DFT results

r2SCAN+rVV10 shifted to the HSE06 gap run on Cs3Er2YS6 (C2/m) (remark: 4f levels left out) finished: E_onset (direct absorption, α = 1/μm) = 3.65 eV, calculated energy difference ΔE (absorption onset minus band gap) = 0.63 eV, E_onset (direct absorption, α = 10/μm) = 3.81 eV, direct contribution to the absorption coefficient at 589 nm = 0.00 per μm, maximum theoretical PV efficiency for a 0.5-micrometer-thick absorber (direct absorption only) = 0.6 %
r2SCAN+U shifted to the HSE06 gap run on KMnAlO4 (P2/m) finished: E_onset (direct absorption, α = 1/μm) = 4.30 eV, calculated energy difference ΔE (absorption onset minus band gap) = 0.20 eV, E_onset (direct absorption, α = 10/μm) = 4.37 eV, direct contribution to the absorption coefficient at 589 nm = 0.00 per μm, maximum theoretical PV efficiency for a 0.5-micrometer-thick absorber (direct absorption only) = 0.0 %
r2SCAN+U shifted to the HSE06 gap run on KMn(CO3)F (P-6c2) finished: E_onset (direct absorption, α = 1/μm) = 6.23 eV, calculated energy difference ΔE (absorption onset minus band gap) = 0.92 eV, E_onset (direct absorption, α = 10/μm) = 7.25 eV, direct contribution to the absorption coefficient at 589 nm = 0.00 per μm, maximum theoretical PV efficiency for a 0.5-micrometer-thick absorber (direct absorption only) = 0.0 %
r2SCAN shifted to the HSE06 gap run on Ca3SiN3H (C2/c) finished: E_onset (direct absorption, α = 1/μm) = 3.72 eV, calculated energy difference ΔE (absorption onset minus band gap) = 0.19 eV, E_onset (direct absorption, α = 10/μm) = 4.02 eV, direct contribution to the absorption coefficient at 589 nm = 0.00 per μm, maximum theoretical PV efficiency for a 0.5-micrometer-thick absorber (direct absorption only) = 0.5 %
r2SCAN+rVV10 shifted to the HSE06 gap run on K2ZnSiSe4 (Fddd) finished: E_onset (direct absorption, α = 1/μm) = 3.87 eV, calculated energy difference ΔE (absorption onset minus band gap) = 0.29 eV, E_onset (direct absorption, α = 10/μm) = 4.13 eV, direct contribution to the absorption coefficient at 589 nm = 0.00 per μm, maximum theoretical PV efficiency for a 0.5-micrometer-thick absorber (direct absorption only) = 0.2 %
r2SCAN+rVV10 shifted to the HSE06 gap run on C14H4N4F6 (P-1) finished: E_onset (direct absorption, α = 1/μm) = 3.75 eV, calculated energy difference ΔE (absorption onset minus band gap) = 0.38 eV, E_onset (direct absorption, α = 10/μm) = 3.87 eV, direct contribution to the absorption coefficient at 589 nm = 0.00 per μm, maximum theoretical PV efficiency for a 0.5-micrometer-thick absorber (direct absorption only) = 0.9 %
r2SCAN shifted to the HSE06 gap run on CaAgInF6 (P42nm) finished: E_onset (direct absorption, α = 1/μm) = 4.72 eV, calculated energy difference ΔE (absorption onset minus band gap) = 0.71 eV, E_onset (direct absorption, α = 10/μm) = 7.83 eV, direct contribution to the absorption coefficient at 589 nm = 0.00 per μm, maximum theoretical PV efficiency for a 0.5-micrometer-thick absorber (direct absorption only) = 0.0 %
r2SCAN shifted to the HSE06 gap run on KEuP4O12 (P21/c) finished: E_onset (direct absorption, α = 1/μm) = 3.73 eV, calculated energy difference ΔE (absorption onset minus band gap) = 0.00 eV, E_onset (direct absorption, α = 10/μm) = 9.82 eV, direct contribution to the absorption coefficient at 589 nm = 0.00 per μm, maximum theoretical PV efficiency for a 0.5-micrometer-thick absorber (direct absorption only) = 0.4 %
r2SCAN shifted to the HSE06 gap run on LiAm(CO3)2 (C2/c) finished: E_onset (direct absorption, α = 1/μm) = 3.50 eV, calculated energy difference ΔE (absorption onset minus band gap) = 0.12 eV, E_onset (direct absorption, α = 10/μm) = 3.66 eV, direct contribution to the absorption coefficient at 589 nm = 0.00 per μm, maximum theoretical PV efficiency for a 0.5-micrometer-thick absorber (direct absorption only) = 1.3 %
r2SCAN+rVV10 shifted to the HSE06 gap run on K3ICl2 (P-3m1) finished: E_onset (direct absorption, α = 1/μm) = 5.03 eV, calculated energy difference ΔE (absorption onset minus band gap) = 0.25 eV, E_onset (direct absorption, α = 10/μm) = 6.29 eV, direct contribution to the absorption coefficient at 589 nm = 0.00 per μm, maximum theoretical PV efficiency for a 0.5-micrometer-thick absorber (direct absorption only) = 0.0 %
r2SCAN shifted to the HSE06 gap with spin–orbit coupling run on SrHAt (P4/nmm) finished: E_onset (direct absorption, α = 1/μm) = 3.33 eV, calculated energy difference ΔE (absorption onset minus band gap) = 0.33 eV, E_onset (direct absorption, α = 10/μm) = 3.79 eV, direct contribution to the absorption coefficient at 589 nm = 0.00 per μm, maximum theoretical PV efficiency for a 0.5-micrometer-thick absorber (direct absorption only) = 1.9 %
r2SCAN shifted to the HSE06 gap run on Ca(HF2)F (Cmce) finished: E_onset (direct absorption, α = 1/μm) = 9.95 eV, calculated energy difference ΔE (absorption onset minus band gap) = 0.06 eV, E_onset (direct absorption, α = 10/μm) = 10.79 eV, direct contribution to the absorption coefficient at 589 nm = 0.00 per μm, maximum theoretical PV efficiency for a 0.5-micrometer-thick absorber (direct absorption only) = 0.0 %
r2SCAN shifted to the HSE06 gap run on Sr2YNpO6 (P21/c) finished: E_onset (direct absorption, α = 1/μm) = 3.56 eV, calculated energy difference ΔE (absorption onset minus band gap) = 0.44 eV, E_onset (direct absorption, α = 10/μm) = 5.67 eV, direct contribution to the absorption coefficient at 589 nm = 0.00 per μm, maximum theoretical PV efficiency for a 0.5-micrometer-thick absorber (direct absorption only) = 0.7 %
r2SCAN shifted to the HSE06 gap run on ZnMo2O7 (P21) finished: E_onset (direct absorption, α = 1/μm) = 4.91 eV, calculated energy difference ΔE (absorption onset minus band gap) = 0.08 eV, E_onset (direct absorption, α = 10/μm) = 5.03 eV, direct contribution to the absorption coefficient at 589 nm = 0.00 per μm, maximum theoretical PV efficiency for a 0.5-micrometer-thick absorber (direct absorption only) = 0.0 %
r2SCAN shifted to the HSE06 gap run on Cs3NaW2O8 (P-3m1) finished: E_onset (direct absorption, α = 1/μm) = 6.66 eV, calculated energy difference ΔE (absorption onset minus band gap) = 0.08 eV, E_onset (direct absorption, α = 10/μm) = 6.71 eV, direct contribution to the absorption coefficient at 589 nm = 0.00 per μm, maximum theoretical PV efficiency for a 0.5-micrometer-thick absorber (direct absorption only) = 0.0 %
r2SCAN shifted to the HSE06 gap run on AcGeF7 (P21/m) finished: E_onset (direct absorption, α = 1/μm) = 9.07 eV, calculated energy difference ΔE (absorption onset minus band gap) = 0.26 eV, E_onset (direct absorption, α = 10/μm) = 9.75 eV, direct contribution to the absorption coefficient at 589 nm = 0.00 per μm, maximum theoretical PV efficiency for a 0.5-micrometer-thick absorber (direct absorption only) = 0.0 %
r2SCAN shifted to the HSE06 gap run on BaPo(BO3)2 (R-3) finished: E_onset (direct absorption, α = 1/μm) = 4.72 eV, calculated energy difference ΔE (absorption onset minus band gap) = 0.00 eV, E_onset (direct absorption, α = 10/μm) = 4.93 eV, direct contribution to the absorption coefficient at 589 nm = 0.00 per μm, maximum theoretical PV efficiency for a 0.5-micrometer-thick absorber (direct absorption only) = 0.0 %
r2SCAN+rVV10 shifted to the HSE06 gap run on C18H24N6NiS4 (C2) finished: E_onset (direct absorption, α = 1/μm) = 2.92 eV, calculated energy difference ΔE (absorption onset minus band gap) = 0.07 eV, E_onset (direct absorption, α = 10/μm) = 2.96 eV, direct contribution to the absorption coefficient at 589 nm = 0.00 per μm, maximum theoretical PV efficiency for a 0.5-micrometer-thick absorber (direct absorption only) = 4.5 %
r2SCAN+rVV10 shifted to the HSE06 gap run on C20H14N2 (P-1) finished: E_onset (direct absorption, α = 1/μm) = 3.72 eV, calculated energy difference ΔE (absorption onset minus band gap) = 0.01 eV, E_onset (direct absorption, α = 10/μm) = 3.83 eV, direct contribution to the absorption coefficient at 589 nm = 0.00 per μm, maximum theoretical PV efficiency for a 0.5-micrometer-thick absorber (direct absorption only) = 0.4 %
r2SCAN+rVV10 shifted to the HSE06 gap run on C22H16N6O10Zn (P-1) finished: E_onset (direct absorption, α = 1/μm) = 3.62 eV, calculated energy difference ΔE (absorption onset minus band gap) = 0.40 eV, E_onset (direct absorption, α = 10/μm) = 4.32 eV, direct contribution to the absorption coefficient at 589 nm = 0.00 per μm, maximum theoretical PV efficiency for a 0.5-micrometer-thick absorber (direct absorption only) = 1.0 %
r2SCAN+rVV10 shifted to the HSE06 gap run on C12H22Si2 (P21/c) finished: E_onset (direct absorption, α = 1/μm) = 5.40 eV, calculated energy difference ΔE (absorption onset minus band gap) = 0.07 eV, E_onset (direct absorption, α = 10/μm) = 5.41 eV, direct contribution to the absorption coefficient at 589 nm = 0.00 per μm, maximum theoretical PV efficiency for a 0.5-micrometer-thick absorber (direct absorption only) = 0.0 %
r2SCAN+rVV10 shifted to the HSE06 gap run on AlPS4 (P21/c) finished: E_onset (direct absorption, α = 1/μm) = 3.98 eV, calculated energy difference ΔE (absorption onset minus band gap) = 0.55 eV, E_onset (direct absorption, α = 10/μm) = 4.50 eV, direct contribution to the absorption coefficient at 589 nm = 0.00 per μm, maximum theoretical PV efficiency for a 0.5-micrometer-thick absorber (direct absorption only) = 0.1 %
r2SCAN+rVV10 shifted to the HSE06 gap run on C16H13NO2 (P-1) finished: E_onset (direct absorption, α = 1/μm) = 4.55 eV, calculated energy difference ΔE (absorption onset minus band gap) = 0.17 eV, E_onset (direct absorption, α = 10/μm) = 4.65 eV, direct contribution to the absorption coefficient at 589 nm = 0.00 per μm, maximum theoretical PV efficiency for a 0.5-micrometer-thick absorber (direct absorption only) = 0.0 %
r2SCAN+rVV10 shifted to the HSE06 gap run on TlIn2NpI6 (R3) finished: E_onset (direct absorption, α = 1/μm) = 3.23 eV, calculated energy difference ΔE (absorption onset minus band gap) = 0.35 eV, E_onset (direct absorption, α = 10/μm) = 3.90 eV, direct contribution to the absorption coefficient at 589 nm = 0.00 per μm, maximum theoretical PV efficiency for a 0.5-micrometer-thick absorber (direct absorption only) = 1.6 %